Simulation summary

Task: estimate the r2SCAN meta-GGA result for UWB4 [No. 65].
Answer: √⟨u_a²⟩ of B at 298 K 0.058 Å, root-mean-square displacement of boron atoms along b at 298 K 0.059 Å and rms thermal displacement of B atoms parallel to c at 298 K 0.064 Å

Q: What does r2SCAN meta-GGA give for europium(III) fluoride (EuF3) [No. 62]?
A: The √⟨u_a²⟩ of Eu at 298 K is 0.067 Å, the root-mean-square displacement of europium atoms along b at 298 K is 0.063 Å, the rms thermal displacement of Eu atoms parallel to c at 298 K is 0.073 Å, the √⟨u_a²⟩ of F at 298 K is 0.093 Å, the root-mean-square displacement of fluorine atoms along b at 298 K is 0.097 Å and the rms thermal displacement of F atoms parallel to c at 298 K is 0.100 Å.